DFT results

With HSE06 with spin-orbit coupling, we obtain for hexagonal K2HgSn (space group P63/mmc, #194) a calculated bandgap of 0.4 eV.